Calculated properties

| formula | space group | method | result |
|---|---|---|---|
| Sc₅GeSe₅ | C2/m | DFT (r2SCAN) | cell volume (22 atoms) 486.0 Å³; volume per atom 22.09 Å³ |
| ZnSiSe | P3m1 | r2SCAN+SOC | cell volume 55.32 Å³; number of atoms in the cell 3 |
| eta-Sn₄Au | Ccce | PBE+D3 | cell volume 502.8 Å³; number of formula units Z 4 |
| FeCoMnNi | Pmmm | DFT (PBEsol) | cell volume 41.48 Å³; number of atoms in the cell 4 |
| Al₂SbCl | P6̄m2 | rev-vdW-DF2 | cell volume 213.4 Å³; number of formula units Z 2 |
| MgBeSnPbP4 | Ama2 | PET-OMAD-S+D3(BJ) (machine-learned potential) | cell volume 698.5 Å³; number of formula units Z 4 |
| rubidium fluoride | F4̄3m | DFT (r2SCAN) | cell volume (Z = 4) 239.3 Å³ |
| Ti₁₆Ge₅N₁₂ | P6̄m2 | DFT (PBEsol) | cell volume 366.3 Å³; number of formula units Z 1 |
| RePdCl₆ | P1̄ | r2SCAN+rVV10 | cell volume (Z = 1) 179.3 Å³; volume per atom 22.41 Å³ |
| GaHf₄Si | I422 | DFT (PBEsol) | cell volume (12 atoms) 223.9 Å³ |
| orthorhombic Y2TiO5 | Pnma | DFT (PBEsol) | cell volume 421.8 Å³; number of formula units Z 4 |
| B2 RuTi | Pm3̄m | PET-OMAD-S (machine-learned potential) | cell volume 28.20 Å³; number of atoms in the cell 2 |